Calculated properties

Within r2SCAN+rVV10 with HSE06 band edges, Fm-3m KF (100)/Fd-3m Ca$_2$Ta$_2$O$_7$ (100) is found to have a valence band step from Ca$_2$Ta$_2$O$_7$ to KF of -2.39 eV and a conduction band step from Ca$_2$Ta$_2$O$_7$ to KF of 2.30 eV. Within strained cells' stresses (r2SCAN), ordered Cu$_2$Cd$_{0.5}$Zn$_{0.5}$O$_4$ (space group I-4m2) is found to have an AMSET input longitudinal modulus of 105 GPa. Within r²SCAN, Al$_7$Zr$_6$ (space group R-3m) is found to have a modulus of rigidity of 90.0 GPa, a Young's modulus of 214 GPa, a Poisson coefficient of 0.19, a ρ of 5.01 g/cm3, a hydrostatic bulk modulus of 116 GPa and an A^U of 0.04. A 2D slab of PtSe$_4$Ti (space group C2/m) (1L) was studied in HSE06+D3, where its calculated minimum vertical band gap equals 1.545 eV. Within r²SCAN, Hg$_3$Pb$_2$Te$_5$ (space group I-4m2) (remark: without LO-TO splitting) is found to have an ω$_{max}$(Γ) of 130 cm⁻¹. Br$_3$GaIn (space group P2$_1$/c) was studied in r2SCAN+rVV10, where its mean Bader atomic volume of indium equals 30.6 Å3, its mean Bader atomic volume of gallium equals 15.7 Å3 and its mean Bader atomic volume of bromine equals 38.4 Å3. As$_2$KPZn$_4$ (space group P4/mmm) was studied in r²SCAN, where its electron density-of-states effective mass equals 0.67 m_e, its conduction-band effective DOS at 300 K equals 1.4e+19 per cm³, its gap to the next-higher conduction band equals 1.16 eV, its hole effective mass equals 0.56 m_e, its density-of-states mass m$_d$* for holes equals 3.5 m_e and its effective density of states in the valence band at 300 K equals 1.7e+20 per cm³. CaLi$_2$Mg$_{10}$ (space group Fmmm) was studied in r²SCAN, where its L* equals 93, its CIE 1976 a* coordinate equals 0.00, its color parameter b* equals 0.00 and its CIELAB chroma C* equals 0.00.